r²SCAN gives LaPdCuGe2 (I-4m2) an interband ε2 (0.5 eV) of 20, an interband ε2 (0.75 eV) of 23, an interband ε2 (1 eV) of 19, an interband ε2 (1.25 eV) of 12, an interband ε2 (1.5 eV) of 13 and an interband ε2 (2 eV) of 12. r²SCAN+rVV10 predicts that the strontium phosphide Sr$_4$P (Pm$\bar{3}$m) has an interband ε2 (0.5 eV) of 21, an interband ε2 (0.75 eV) of 21, an interband ε2 (1 eV) of 15, an interband ε2 (1.25 eV) of 16, an interband ε2 (1.5 eV) of 8.2 and an interband ε2 (2 eV) of 6.0. r²SCAN predicts that MgPd2Sb2 (Pmmn) has an interband ε2 (3 eV) of 11 and an interband ε2 (5 eV) of 7.9. r²SCAN gives the yttrium indium germanide Y$_2$In$_3$Ge$_3$ (Pmmm) an interband ε2 (3 eV) of 13 and an interband ε2 (5 eV) of 6.3. r²SCAN predicts that intermetallic FeRh$_2$Zn (P4/mmm) has an interband ε2 (0.5 eV) of 11, an interband ε2 (0.75 eV) of 10, an interband ε2 (1 eV) of 20, an interband ε2 (1.25 eV) of 26, an interband ε2 (1.5 eV) of 30 and an interband ε2 (2 eV) of 26. r²SCAN gives intermetallic Sc$_3$Zn$_2$ (P4/mmm) an interband ε2 (3 eV) of 11 and an interband ε2 (5 eV) of 6.0. r²SCAN gives ordered CaIrIn$_{0.5}$Ga$_{1.5}$ (Cm) an interband ε2 (3 eV) of 10 and an interband ε2 (5 eV) of 5.6. r²SCAN gives CaPt3P (P4mm) an interband ε2 (0.5 eV) of 23, an interband ε2 (0.75 eV) of 22, an interband ε2 (1 eV) of 20, an interband ε2 (1.25 eV) of 25, an interband ε2 (1.5 eV) of 34 and an interband ε2 (2 eV) of 19. r²SCAN gives intermetallic Ta$_4$Nb$_3$Rh (P4/mmm) an interband ε2 (0.5 eV) of 107, an interband ε2 (0.75 eV) of 64, an interband ε2 (1 eV) of 53, an interband ε2 (1.25 eV) of 47, an interband ε2 (1.5 eV) of 33 and an interband ε2 (2 eV) of 19. r²SCAN gives CuY$_6$Se$_3$S$_2$ (C2/m) an interband ε2 (3 eV) of 3.8 and an interband ε2 (5 eV) of 5.5. r²SCAN+U predicts that the radium lanthanum manganese oxide RaLa$_2$Mn$_2$O$_7$ (I4/mmm) has an interband ε2 (3 eV) of 1.2 and an interband ε2 (5 eV) of 1.9. r²SCAN+rVV10 gives the hafnium tantalum selenide HfTa$_2$Se$_6$ (C2/m) an interband ε2 (0.5 eV) of 6.2, an interband ε2 (0.75 eV) of 6.0, an interband ε2 (1 eV) of 8.7, an interband ε2 (1.25 eV) of 15, an interband ε2 (1.5 eV) of 15 and an interband ε2 (2 eV) of 8.9. r²SCAN predicts that the yttrium indium carbide Y$_2$InC (P6$_3$/mmc) has an interband ε2 (3 eV) of 5.8 and an interband ε2 (5 eV) of 8.1. r²SCAN predicts that Zr3Rh5Si2 (P4/mbm) has an interband ε2 (0.5 eV) of 42, an interband ε2 (0.75 eV) of 34, an interband ε2 (1 eV) of 27, an interband ε2 (1.25 eV) of 21, an interband ε2 (1.5 eV) of 18 and an interband ε2 (2 eV) of 18. r²SCAN gives TaMoIr2 (P4/mmm) an interband ε2 (0.5 eV) of 27, an interband ε2 (0.75 eV) of 23, an interband ε2 (1 eV) of 21, an interband ε2 (1.25 eV) of 22, an interband ε2 (1.5 eV) of 19 and an interband ε2 (2 eV) of 25. r²SCAN predicts that KY2Ti2O5S2 (P4/mmm) has an interband ε2 (3 eV) of 0.06 and an interband ε2 (5 eV) of 4.3. r²SCAN gives intermetallic Rh$_2$CuZn$_6$ (C2/m) an interband ε2 (0.5 eV) of 88, an interband ε2 (0.75 eV) of 41, an interband ε2 (1 eV) of 27, an interband ε2 (1.25 eV) of 23, an interband ε2 (1.5 eV) of 18 and an interband ε2 (2 eV) of 17. r²SCAN+rVV10 predicts that Y$_4$AsTe$_2$Se (P2/m) has an interband ε2 (0.5 eV) of 61, an interband ε2 (0.75 eV) of 15, an interband ε2 (1 eV) of 5.7, an interband ε2 (1.25 eV) of 8.4, an interband ε2 (1.5 eV) of 13 and an interband ε2 (2 eV) of 4.6. r²SCAN gives ordered Hf$_{1.5}$Zr$_{0.5}$Ru (P4/mmm) an interband ε2 (0.5 eV) of 45, an interband ε2 (0.75 eV) of 42, an interband ε2 (1 eV) of 28, an interband ε2 (1.25 eV) of 30, an interband ε2 (1.5 eV) of 33 and an interband ε2 (2 eV) of 24. r²SCAN predicts that CuAlSi (F-43m) has an interband ε2 (0.5 eV) of 23, an interband ε2 (0.75 eV) of 17, an interband ε2 (1 eV) of 3.8, an interband ε2 (1.25 eV) of 4.5, an interband ε2 (1.5 eV) of 6.3 and an interband ε2 (2 eV) of 19. r²SCAN predicts that the ruthenium sulfide Ru$_3$S$_8$ (R$\bar{3}$) has an interband ε2 (0.5 eV) of 11, an interband ε2 (0.75 eV) of 4.3, an interband ε2 (1 eV) of 5.2, an interband ε2 (1.25 eV) of 8.5, an interband ε2 (1.5 eV) of 4.8 and an interband ε2 (2 eV) of 5.7. r²SCAN predicts that intermetallic Ag$_2$Au$_4$Zn$_9$ (P$\bar{3}$m1) has an interband ε2 (0.5 eV) of 62, an interband ε2 (0.75 eV) of 39, an interband ε2 (1 eV) of 34, an interband ε2 (1.25 eV) of 32, an interband ε2 (1.5 eV) of 32 and an interband ε2 (2 eV) of 21. r²SCAN predicts that intermetallic W$_8$Ru (I4/mmm) has an interband ε2 (3 eV) of 21 and an interband ε2 (5 eV) of 17. r²SCAN+rVV10 gives BaPtTe (P-6m2) an interband ε2 (0.5 eV) of 14, an interband ε2 (0.75 eV) of 6.1, an interband ε2 (1 eV) of 5.9, an interband ε2 (1.25 eV) of 5.7, an interband ε2 (1.5 eV) of 5.5 and an interband ε2 (2 eV) of 8.0.